Calculated properties

r²SCAN+rVV10 shifted to the HSE06 gap run on rhombohedral La₂(C₃H₂O₆)₃·6H₂O (#155) finished: refractive index at long wavelengths = 1.54, electronic permittivity = 2.38, refractive index at 589 nm = 1.56, birefringence at long wavelengths = 0.035, birefringence at 589 nm = 0.036, Abbe number = 58
r²SCAN+U shifted to the HSE06 gap run on MnScO3 (P63cm) finished: refractive index at long wavelengths = 2.14, electronic permittivity = 4.60, refractive index at 589 nm = 2.24, birefringence at long wavelengths = 0.126, birefringence at 589 nm = 0.111, onset of direct absorption at 1 per μm = 2.74 eV
r²SCAN shifted to the HSE06 gap run on triclinic BaAu(HF₂)F₄ (#2) finished: refractive index at long wavelengths = 1.58, electronic permittivity = 2.49, refractive index at 589 nm = 1.59, birefringence at long wavelengths = 0.181, birefringence at 589 nm = 0.195, Abbe number = 52
r²SCAN+rVV10 shifted to the HSE06 gap run on CuInTeS (Cc) finished: refractive index at long wavelengths = 3.04, electronic permittivity = 9.24, refractive index at 589 nm = 3.54, birefringence at long wavelengths = 0.097, birefringence at 589 nm = 0.182, onset of direct absorption at 1 per μm = 1.13 eV
r²SCAN+rVV10 shifted to the HSE06 gap run on K6SnBr8 (R-3) finished: refractive index at long wavelengths = 1.78, electronic permittivity = 3.18, refractive index at 589 nm = 1.84, birefringence at long wavelengths = 0.004, birefringence at 589 nm = 0.006, Abbe number = 19
r²SCAN+rVV10 shifted to the HSE06 gap run on orthorhombic Na₂PdTe₂ (#36) finished: refractive index at long wavelengths = 3.03, electronic permittivity = 9.19, refractive index at 589 nm = 3.74, birefringence at long wavelengths = 0.945, birefringence at 589 nm = 1.337, onset of direct absorption at 1 per μm = 1.64 eV
r²SCAN+rVV10 shifted to the HSE06 gap run on monoclinic Cs₂Hg₂I₄Br₂·H₂O (#7) finished: refractive index at long wavelengths = 2.01, electronic permittivity = 4.03, refractive index at 589 nm = 2.11, birefringence at long wavelengths = 0.262, birefringence at 589 nm = 0.335, Abbe number = 11
r²SCAN shifted to the HSE06 gap run on BaCrO4 (Pnma) finished: refractive index at long wavelengths = 2.02, electronic permittivity = 4.09, refractive index at 589 nm = 2.09, birefringence at long wavelengths = 0.041, birefringence at 589 nm = 0.044, Abbe number = 21 [expt.: refractive index 1.96 (hashemite, at 589 nm, orthorhombic)]
r²SCAN shifted to the HSE06 gap run on K2Na2Nd4Nb2O13 (C2/c) finished: refractive index at long wavelengths = 1.89, electronic permittivity = 3.57, refractive index at 589 nm = 1.92, birefringence at long wavelengths = 0.012, birefringence at 589 nm = 0.014, Abbe number = 38
r²SCAN shifted to the HSE06 gap run on orthorhombic FeGeOS (#19) finished: refractive index at long wavelengths = 2.41, electronic permittivity = 5.79, refractive index at 589 nm = 2.64, birefringence at long wavelengths = 0.162, birefringence at 589 nm = 0.220, onset of direct absorption at 1 per μm = 2.37 eV
r²SCAN+U shifted to the HSE06 gap run on tetragonal BaTi₈O₁₆ (#82) finished: refractive index at long wavelengths = 2.39, electronic permittivity = 5.73, refractive index at 589 nm = 1.96, birefringence at long wavelengths = 0.335, birefringence at 589 nm = 0.209, onset of direct absorption at 1 per μm = 1.28 eV
r²SCAN+rVV10 shifted to the HSE06 gap run on ZnInGaTe2S2 (P1) finished: refractive index at long wavelengths = 2.67, electronic permittivity = 7.15, refractive index at 589 nm = 3.00, birefringence at long wavelengths = 0.119, birefringence at 589 nm = 0.271, onset of direct absorption at 1 per μm = 2.29 eV